DFT results

Task: estimate the r2SCAN+rVV10 result for CsGeSbTe3 (space group P21/m).
Answer: energy above hull 18 meV/atom, cohesive energy 2.97 eV/atom, density 5.18 g/cm³ and formation energy with spin-orbit coupling -0.439 eV/atom

Q: What does r2SCAN give for Ca3RuO6 (space group R-3)?
A: The states at the Fermi level is 0.48 per eV per atom.

Task: estimate the PBEsol result for wurtzite MgSe (space group P63mc) (+0.75% uniaxial strain along [11-20]).
Answer: energy relative to the unstrained cell 0.178 meV/atom and uniaxial stress, positive in tension 0.299 GPa

Task: estimate the r2SCAN result for tetragonal GaPd4Ba2Sb3 (space group P-4m2).
Answer: reflectance (450 nm) 25 %, reflectance (550 nm) 53 %, reflectance (633 nm) 57 % and reflectance (650 nm) 59 %

Task: estimate the r2SCAN result for monoclinic GaY2Ge (space group P21/m).
Answer: electrons per atom (filled shells, Y 4d) 2.0, band centre from the Fermi level (filled shells, Y 4d) -1.87 eV, electrons per atom (filled shells, Ga 4s) 1.1, band centre from the Fermi level (filled shells, Ga 4s) -6.36 eV, electrons per atom (filled shells, Ga 4p) 2.4 and band centre from the Fermi level (filled shells, Ga 4p) -2.20 eV

Task: estimate the HSE06 result for monoclinic CaSr5Br12 (space group C2/m).
Answer: calculated band gap 5.52 eV

Task: estimate the LDA result for orthorhombic PtH2Br2 (space group Cmmm).
Answer: lowest optical phonon at the zone centre (negative if imaginary) 76.58 cm⁻¹

Task: estimate the r2SCAN result for tetragonal ReFrF8 (space group P4/nmm).
Answer: nearest neighbours (Re–F) 1.89 Å and nearest neighbours (Fr–F) 3.24 Å